CrFeRb4O8 (P2_1/m) by r2SCAN+U => unit cell volume 514.4 Å³, number of formula units Z 2, volume per atom 18.37 Å³
RuNi2Nb2Ti (I4/mmm) by PET-OMat-S (machine-learned potential) => unit cell volume 351.0 Å³, number of atoms in the cell 24
In2CuSnAu2 (P-4m2) by DFT (PBEsol) => unit cell volume 130.0 Å³, number of formula units Z 1, volume per atom 21.67 Å³
SnZrHfS6 (R3) by PET-OMAD-S+D3(BJ) (machine-learned potential) => unit cell volume (hexagonal axes) 560.7 Å³, number of atoms in the cell 27, volume per atom 20.77 Å³
PtCo (Pm-3m) by DFT (PBEsol) => unit cell volume (Z = 1) 26.13 Å³, volume per atom 13.06 Å³
Cu3Li (I4/mmm) by r2SCAN+SOC => unit cell volume (8 atoms) 92.47 Å³
BaSr2As2 (P-3m1) by r2SCAN meta-GGA => unit cell volume 182.6 Å³, number of atoms in the cell 5, volume per atom 36.52 Å³
CrTa4C5 (R-3m) by PET-OMat-S (machine-learned potential) => unit cell volume (hexagonal axes, Z = 3) 322.7 Å³